Calculated properties

r2SCAN+rVV10 predicts that the (111) surface of TlI (space group Cmcm) (ending in Tl over I) has a Tl surface-atom displacement along the outward normal, referenced to the slab center of -0.14 angstrom.
r2SCAN+rVV10 gives Y₂Mg₃P₄ (space group P3̄m1) a formation energy per atom of -1.19 eV/atom.
r2SCAN gives YIn(AsO4)2 (space group I-4m2) (at 300 K) a median mean free path Λ of thermal energy carriers of 22 nm, a median group velocity vg of the heat carriers of 3.2 km s⁻¹ and a median relaxation time τ of the heat carriers of 7.0 ps.
r2SCAN predicts that B2 YAu (space group Pm-3m) (remark: metallic, and in good metals electrons carry most of the heat) has an electronic thermal conductivity LσT at 300 K (Wiedemann–Franz) of 27 W/(m·K), a B/G ratio of 2.74, a longitudinal sound velocity vL of 3.71 km s⁻¹, a transverse sound velocity of 1.84 km s⁻¹, a Debye sound velocity vD of 2.06 km s⁻¹, a θ_Debye of 216 K and a glass limit of κ_lat of 0.51 W/(m·K).